[r2SCAN] MgSn (Fm-3m): cell volume = 210.1 Å³, number of atoms in the cell = 8
[PBEsol] MgAlSi (P4/nmm): unit-cell volume = 107.0 Å³, number of formula units Z = 2
[optB88-vdW] Rb2InBiI6 (R3): unit cell volume (hexagonal axes) = 1467 Å³, number of atoms in the cell = 30, volume per atom = 48.91 Å³
[SevenNet-0 (machine-learned potential)] ScBP2 (Amm2): volume of the conventional unit cell = 499.6 Å³, number of formula units Z = 8
[PBE+D3(BJ)] indium(II) telluride (P-6m2): volume of the conventional unit cell = 281.5 Å³, number of formula units Z = 4
[r2SCAN] V₆Mn₅Si (Immm): unit cell volume = 319.2 Å³, number of formula units Z = 2
[MACE-MPA-0 (machine-learned potential)] WMo₂ (Fmmm): conventional cell volume = 189.6 Å³, number of atoms in the cell = 12
[r2SCAN] IrGa (R-3m): unit-cell volume (hexagonal axes) = 86.14 Å³, number of formula units Z = 3
[r2SCAN] CrAu₄ (I4/m): unit cell volume (10 atoms) = 170.6 Å³
[PBE] Cs₅AuSb₂ (R-3m): volume of the conventional unit cell (hexagonal axes, 24 atoms) = 1141 Å³, volume per atom = 47.52 Å³
[r2SCAN] ThPt₂B₂C (I4/mmm): unit cell volume = 159.8 Å³, number of formula units Z = 2
[PET-OMat-S (machine-learned potential)] Hf₂TiC₃ (Cmmm): unit cell volume = 284.0 Å³, number of atoms in the cell = 24
[r²SCANh] NaBaNbS₄ (I-4): cell volume V = 397.5 Å³, number of formula units Z = 2
[PBEsol] chromium gallium carbide MAX phase: conventional cell volume = 85.95 Å³, number of atoms in the cell = 8, volume per atom = 10.74 Å³
[HSE06] W3Ta2NbAl2 (Pm): conventional cell volume (8 atoms) = 129.7 Å³, volume per atom = 16.21 Å³
[WC] Cs₂TaNbO₆ (P4/mmm): volume of the unit cell = 137.7 Å³, number of formula units Z = 1